crystal & symmetry & method & result \\
\hline
GeTe$_{2}$O$_{6}$ & P2$_{1}$/c & r2SCAN meta-GGA & Ge-projected mean phonon frequency 279 cm-1; Te-projected mean phonon frequency 181 cm-1; O-projected mean phonon frequency 467 cm-1 \\
VAgP$_{2}$S$_{6}$ & P2/c & r2SCAN+rVV10 & Ag-projected mean phonon frequency 49 cm-1; V-projected mean phonon frequency 199 cm-1; P-projected mean phonon frequency 403 cm-1; S-projected mean phonon frequency 250 cm-1 \\
Pt$_{2}$Ta & Cmcm & r2SCAN meta-GGA & Ta-projected mean phonon frequency 129 cm-1; Pt-projected mean phonon frequency 109 cm-1 \\
BeCsAsO$_{4}$ & Pna2$_{1}$ & r2SCAN meta-GGA & Cs-projected mean phonon frequency 67 cm-1; Be-projected mean phonon frequency 628 cm-1; As-projected mean phonon frequency 340 cm-1; O-projected mean phonon frequency 464 cm-1 \\